Computed values

Formula & Symmetry & System & Method & Result \\
\hline
Ba3Si4P6 & P21/m, #11 & electrons & HSE06 with spin–orbit coupling & Seebeck coefficient at 300 K (doping 1e+18 per cm³) -446 μV/K; Seebeck coefficient at 300 K (doping 1e+19 per cm³) -253 μV/K; Seebeck coefficient at 300 K (doping 1e+20 per cm³) -95 μV/K; Seebeck coefficient at 300 K (doping 1e+21 per cm³) -23 μV/K \\
Pd3P2Se6S2 & P-3m1, #164 & electrons & HSE06 with spin–orbit coupling & Seebeck coefficient at 300 K (doping 1e+18 per cm³) -462 μV/K; Seebeck coefficient at 300 K (doping 1e+19 per cm³) -267 μV/K; Seebeck coefficient at 300 K (doping 1e+20 per cm³) -94 μV/K; Seebeck coefficient at 300 K (doping 1e+21 per cm³) -47 μV/K \\
BaZn2Si2O7 & Cmcm, #63 & electrons & HSE06 with spin–orbit coupling & Seebeck coefficient at 300 K (doping 1e+18 per cm³) -383 μV/K; Seebeck coefficient at 300 K (doping 1e+19 per cm³) -194 μV/K; Seebeck coefficient at 300 K (doping 1e+20 per cm³) -58 μV/K \\
ordered GeSe0.5S1.5 & Cm, #8 & holes & r2SCAN with spin–orbit coupling & Seebeck coefficient at 300 K (doping 1e+18 per cm³) 658 μV/K; Seebeck coefficient at 300 K (doping 1e+19 per cm³) 460 μV/K; Seebeck coefficient at 300 K (doping 1e+20 per cm³) 267 μV/K; Seebeck coefficient at 300 K (doping 1e+21 per cm³) 103 μV/K \\